Computed values

According to DFT-r2SCAN, the Ta 4f core level of B$_6$Ta$_5$ (Cmmm, orthorhombic) (reference: tantalum, in space group 229) has a binding energy from the Fermi level of 22.91 eV, a binding energy shift of 1.31 eV, an initial state part of the shift of 1.07 eV and a screening part of the shift of 0.25 eV.
At the PBEsol+DMFT level, PdPt$_2$Se$_5$Te (Cm, monoclinic) shows a largest lasting moment of a d shell in the paramagnet of 0.045 μB, a largest instantaneous moment of a d shell of 0.908 μB and a mass enhancement of the quasiparticles of 1.024.
At the r²SCAN+rVV10 level, a (0 1 0) slab of AsBaMgPSr (Cmc2$_1$, orthorhombic) (top layer Ba, then As) shows a tensile surface stress averaged over directions of 0.0 N/m.
At the DFT-r2SCAN level, GeMg$_4$Rh$_5$ (P4/mmm, tetragonal) shows a unscreened plasma energy of free electrons of 5.23 eV, a least unscreened plasma energy over polarisations of 3.74 eV, a lowest plasmon of 17.72 eV, a plasmonic quality −ε1/ε2 at 633 nm of 0.31, a sunlight absorbed by an opaque piece of 38 % and a daylight through a 10 nm film of 31 %.
At the DFT-r2SCAN level, Ba$_3$Pd$_9$Sn$_2$ (Immm, orthorhombic) shows a permittivity at 633 nm (ε1) of -1.2 and a permittivity at 633 nm (ε2) of 14.
At the DFT-r2SCAN level, As$_4$CoRu (P2/m, monoclinic) shows an energy above hull of 21 meV/atom, a cohesive energy of 4.09 eV/atom and a density of 7.90 g/cm³.
According to DFT-HSE06, Cu$_4$Pd$_5$Pt (P2/m, monoclinic) has an energy of formation of -0.08 eV/atom.
At the DFT-r2SCAN level, In$_3$Nb$_3$Rh$_2$ (P$\bar{6}$2m, hexagonal) shows an energy of formation of -0.28 eV/atom.
According to r²SCAN with HSE06 band edges, V$_{\mathrm{O}}$ in Bi$_6$O$_{20}$P$_4$Sr (P$\bar{1}$, triclinic) (site 2i at 0.32 0.91 0.9, in the growth that favours it most) (remark: further charges may be stable) has a formation energy with Fermi level in mid gap of 1.06 eV.
According to PET-MAD-S 1.6 (machine-learned potential), LaPt2Zn3 (P6/mmm) (remark: without LO-TO splitting) has a top optical phonon of 227 cm-1.
At the Boltzmann equation in PET-OMat, on a structure that the potential relaxed and DFT didn't level, hübnerite (MnO$_4$W) (temperature: 300) shows a mean width of the phonons, as a share of their frequency, at 300 K by the Boltzmann equation in a learned potential of 1.88 %, a share of the lattice thermal conductivity that is tunnelling between modes at 300 K by the Boltzmann equation in a learned potential of 4.74 %, a share of the heat-carrying phonons' scattering that is by four-phonon collisions at 300 K by the Boltzmann equation in a learned potential of 4.5 % and a free path beyond which half of the heat is carried at 300 K by the Boltzmann equation in a learned potential of 21.6 nm.
According to DFT-r2SCAN, Au$_2$Ga$_2$La (I4/mmm, tetragonal) has a wavelength (dip in reflectance) of 400 nm and a reflectance (dip in reflectance) of 45 %.